{"compound": "Mo3B4", "space_group": "Immm", "method": "HSE12s", "conventional cell volume (14 atoms) [Å³]": 131.6}
{"compound": "cesium monoantimonide (CsSb)", "space_group": "P6_3/mmc, hexagonal", "method": "DFT-LDA", "cell volume (4 atoms) [Å³]": 262.7, "volume per atom [Å³]": 65.68}